First-principles data

At the r2SCAN level, La4Cu2Ag5 (P2/m) shows an Ag 4d electron count per atom (filled states) of 9.7 and a centroid of the occupied Ag 4d PDOS (EF = 0) of -5.28 eV.
At the r2SCAN+rVV10 level, GePb₂S₅Sb (Cmc2₁) shows a Pb 6s electron count per atom (filled states) of 2.0, a centroid of the occupied Pb 6s PDOS (EF = 0) of -8.41 eV, a Pb 6p electron count per atom (filled states) of 1.5, a Ge 4s electron count per atom (filled states) of 1.4, a centroid of the occupied Ge 4s PDOS (EF = 0) of -9.59 eV and a Ge 4p electron count per atom (filled states) of 2.2.
According to r2SCAN+rVV10, C₄H₈BNaO₄ (C2/c) has a H 1s electron count per atom (filled states) of 0.7, an occupied H 1s band centre relative to the VBM of -5.14 eV, a B 2p electron count per atom (filled states) of 1.1, an occupied B 2p band centre relative to the VBM of -5.94 eV, a C 2p electron count per atom (filled states) of 2.7 and an occupied C 2p band centre relative to the VBM of -5.33 eV.
At the r2SCAN level, Au₅Ge₂Li₅ (R3̄m) shows an Au 5d electron count per atom (filled states) of 9.7, a centroid of the occupied Au 5d PDOS (EF = 0) of -4.64 eV, a Ge 4s electron count per atom (filled states) of 1.6, a centroid of the occupied Ge 4s PDOS (EF = 0) of -8.93 eV, a Ge 4p electron count per atom (filled states) of 3.5 and a centroid of the occupied Ge 4p PDOS (EF = 0) of -3.40 eV.
According to r2SCAN, SZr₃ (I4̄) has a Zr 4d electron count per atom (filled states) of 3.2, a centroid of the occupied Zr 4d PDOS (EF = 0) of -1.76 eV, a S 3p electron count per atom (filled states) of 4.4 and a centroid of the occupied S 3p PDOS (EF = 0) of -5.99 eV.
According to r2SCAN, O₁₂P₄SnZn (C2/c) has a Zn 3d electron count per atom (filled states) of 10, an occupied Zn 3d band centre relative to the VBM of -4.95 eV, a Sn 5s electron count per atom (filled states) of 1.9, an occupied Sn 5s band centre relative to the VBM of -3.07 eV, a Sn 5p electron count per atom (filled states) of 0.8 and an occupied Sn 5p band centre relative to the VBM of -5.41 eV.
According to r2SCAN+rVV10, C₁₄H₁₄CdCl₂N₂O₄ (P1̄) has a C 2p electron count per atom (filled states) of 2.7, an occupied C 2p band centre relative to the VBM of -4.95 eV, an O 2p electron count per atom (filled states) of 4.7, an occupied O 2p band centre relative to the VBM of -4.03 eV, a Cl 3p electron count per atom (filled states) of 5.7 and an occupied Cl 3p band centre relative to the VBM of -2.25 eV.
According to r2SCAN, CoNb₂ (I4/mcm) has a Nb 4d electron count per atom (filled states) of 4.3, a centroid of the occupied Nb 4d PDOS (EF = 0) of -2.16 eV, a Co 3d electron count per atom (filled states) of 7.8 and a centroid of the occupied Co 3d PDOS (EF = 0) of -2.13 eV.
According to r2SCAN+rVV10, Sr4As2O (I4/mmm) has an As 4s electron count per atom (filled states) of 1.8, an occupied As 4s band centre relative to the VBM of -9.04 eV, an As 4p electron count per atom (filled states) of 5.0, an occupied As 4p band centre relative to the VBM of -0.99 eV, an O 2p electron count per atom (filled states) of 5.4 and an occupied O 2p band centre relative to the VBM of -3.10 eV.
At the r2SCAN+rVV10 level, C₂₀H₂₆N₄NiO₈ (P1̄) shows a C 2p electron count per atom (filled states) of 2.7, an occupied C 2p band centre relative to the VBM of -6.14 eV, an O 2p electron count per atom (filled states) of 4.5 and an occupied O 2p band centre relative to the VBM of -5.16 eV.
According to r2SCAN, Ir₅Ni (Cmmm) has a Ni 3d electron count per atom (filled states) of 8.7, a centroid of the occupied Ni 3d PDOS (EF = 0) of -2.26 eV, an Ir 5d electron count per atom (filled states) of 7.9 and a centroid of the occupied Ir 5d PDOS (EF = 0) of -3.89 eV.
According to r2SCAN, ordered FeSb₁.₅As₀.₅ (Pm) has an As 4s electron count per atom (filled states) of 1.7, a centroid of the occupied As 4s PDOS (EF = 0) of -10.98 eV, an As 4p electron count per atom (filled states) of 3.6 and a centroid of the occupied As 4p PDOS (EF = 0) of -3.22 eV.